Calculated properties

## NaMg$_2$MnBr$_8$ (space group P2/m, no. 10)
hybrid DFT (HSE06) results
largest magnitude of the magnetisation integrated over one Mn-centred atomic sphere: 4.03 μ_B

## TlNb$_3$VCl$_{11}$ (space group Pnma, no. 62)
hybrid DFT (HSE06) results
largest magnitude of the magnetisation integrated over one V-centred atomic sphere: 2.46 μ_B
largest magnitude of the magnetisation integrated over one Nb-centred atomic sphere: 0.21 μ_B